{"formula": "Y6ScS8", "sg": "Fm-3m", "xc": "r2SCAN", "colour CIELAB (L*)": 60, "colour CIELAB (a*)": 27, "colour CIELAB (b*)": 56, "colour CIELAB (C*)": 62}
{"formula": "CaYPd4Ge2", "sg": "P-6m2", "xc": "r2SCAN", "field gradient Vzz (Ca) [×10²¹ V/m²]": -1.73, "field gradient's asymmetry (Ca)": 0.00, "quadrupole coupling size (Ca) [MHz]": 1.71, "highest NQR line (Ca) [MHz]": 0.367, "field gradient Vzz (Y) [×10²¹ V/m²]": -3.60, "field gradient's asymmetry (Y)": 0.00}